Simulation summary

When Ni2PAs in P-6m2 is calculated with PET-OMat-S (machine-learned potential), the unit-cell volume (4 atoms) is 53.74 Å³.
We ran DFT (LDA) on Cu2SbPS8 in C2 and found that its unit-cell volume (24 atoms) is 517.2 Å³.
We ran PET-OMAD-S (machine-learned potential) on Mg5SeTe4 in I-4m2 and found that its unit-cell volume is 635.5 Å³ and its number of formula units Z is 2.
We ran DFT-r2SCAN on PbMgSe2 in P-3m1 and found that its unit-cell volume (4 atoms) is 100.3 Å³.